First-principles data

Q: What does r2SCAN give for La2Pd3Si2 (C2/m)?
A: The reflectance (450 nm) is 47 %, the reflectance (550 nm) is 48 %, the reflectance (633 nm) is 53 % and the reflectance (650 nm) is 54 %.